First-principles data

| formula | symmetry | system | theory | result |
|---|---|---|---|---|
| K2NiF4-type Ca$_2$SiO$_4$ | - | evaluated at temperature T = 600 K | r2SCAN | lattice thermal conductivity (κ$_l$) along [100] 8.7 W/m·K; b-direction phonon thermal conductivity k$_{ph}$ 8.7 W/m·K; κ$_{ph}$ ∥ c 6.3 W/m·K |
| BaSrSi | #62 | evaluated at temperature T = 300 K | r2SCAN | lattice thermal conductivity (κ$_l$) along [100] 1.2 W/m·K; b-direction phonon thermal conductivity k$_{ph}$ 1.4 W/m·K; κ$_{ph}$ ∥ c 1.1 W/m·K |
| BaV$_2$SiO$_8$ | #147 | evaluated at temperature T = 300 K | r2SCAN | lattice component of thermal conductivity (κ$_l$) 3.0 W/m·K; lattice contribution to thermal conductivity in the isotopically pure limit 3.0 W/m·K; lattice thermal conductivity at a grain size of 100 nm 2.6 W/m·K; phononic thermal diffusivity 1.4 mm²/s; heat capacity at constant volume (C$_v$) 2.10 MJ/(m³ K); heat-capacity-weighted relative anharmonic linewidth (% of phonon frequency) 2.9 |
| Ag$_6$SiO$_4$(SO$_4$) | #141 | evaluated at temperature T = 300 K | r2SCAN | lattice component of thermal conductivity (κ$_l$) 1.3 W/m·K; lattice contribution to thermal conductivity in the isotopically pure limit 1.3 W/m·K; lattice thermal conductivity at a grain size of 100 nm 1.1 W/m·K; phononic thermal diffusivity 0.55 mm²/s; heat capacity at constant volume (C$_v$) 2.34 MJ/(m³ K) |
| Ba2SrSc2O6 | I4/mmm | at 600 K | r2SCAN | lattice component of thermal conductivity (κ$_l$) 2.2 W/m·K; lattice contribution to thermal conductivity in the isotopically pure limit 2.2 W/m·K; lattice thermal conductivity at a grain size of 100 nm 1.9 W/m·K; phononic thermal diffusivity 0.89 mm²/s; heat capacity at constant volume (C$_v$) 2.47 MJ/(m³ K); heat-capacity-weighted relative anharmonic linewidth (% of phonon frequency) 5.8 |
| SiAsTe$_3$ | #148 | evaluated at temperature T = 300 K | r2SCAN+rVV10 | lattice thermal conductivity (κ$_l$) along [100] 2.2 W/m·K; b-direction phonon thermal conductivity k$_{ph}$ 2.2 W/m·K; κ$_{ph}$ ∥ c 0.64 W/m·K |
| AgIrCl₆ | C2, #5 | calculated at 300 K | r2SCAN+rVV10 | lattice component of thermal conductivity (κ$_l$) 1.1 W/m·K; lattice contribution to thermal conductivity in the isotopically pure limit 1.1 W/m·K; lattice thermal conductivity at a grain size of 100 nm 0.92 W/m·K; phononic thermal diffusivity 0.67 mm²/s; heat capacity at constant volume (C$_v$) 1.63 MJ/(m³ K); heat-capacity-weighted relative anharmonic linewidth (% of phonon frequency) 3.5 |
| SrMnSn | #129 | evaluated at temperature T = 600 K | r2SCAN | lattice thermal conductivity (κ$_l$) along [100] 2.2 W/m·K; b-direction phonon thermal conductivity k$_{ph}$ 2.2 W/m·K; κ$_{ph}$ ∥ c 1.2 W/m·K |
| AgGeTeO$_6$ | #15 | evaluated at temperature T = 300 K | r2SCAN | lattice thermal conductivity (κ$_l$) along [100] 12 W/m·K; b-direction phonon thermal conductivity k$_{ph}$ 13 W/m·K; κ$_{ph}$ ∥ c 4.5 W/m·K |
| FeB2O4 | P-1 | at 300 K | r2SCAN+U | lattice component of thermal conductivity (κ$_l$) 13 W/m·K; lattice contribution to thermal conductivity in the isotopically pure limit 13 W/m·K; lattice thermal conductivity at a grain size of 100 nm 9.2 W/m·K; phononic thermal diffusivity 4.6 mm²/s; heat capacity at constant volume (C$_v$) 2.83 MJ/(m³ K); heat-capacity-weighted relative anharmonic linewidth (% of phonon frequency) 1.1 |
| Mg2MnTaO6 | P1 | at 600 K | r2SCAN+U | lattice thermal conductivity (κ$_l$) along [100] 3.8 W/m·K; b-direction phonon thermal conductivity k$_{ph}$ 3.7 W/m·K; κ$_{ph}$ ∥ c 4.0 W/m·K |
| ordered Mg$_{0.5}$Zn$_{0.5}$Se | #26 | evaluated at temperature T = 300 K | r2SCAN+rVV10 | lattice thermal conductivity (κ$_l$) along [100] 13 W/m·K; b-direction phonon thermal conductivity k$_{ph}$ 11 W/m·K; κ$_{ph}$ ∥ c 12 W/m·K |